Simulation summary

[r2SCAN] tetragonal Co2ZnGa5 in P4_2/m: net magnetisation = 0.91 μB per formula unit
[HSE06+D3] orthorhombic CuAlSiSe4 in P222: M_tot per f.u. = 0.00 μ_B
[r2SCAN] hexagonal Ca2Pd6P3 in P-62m: magnetic moment per formula unit = 0.00 μB
[r²SCAN+rVV10] tetragonal EuSbS2F in P4/nmm (remark: the magnetic order is undecided): total magnetic moment per formula unit = 6.8 μB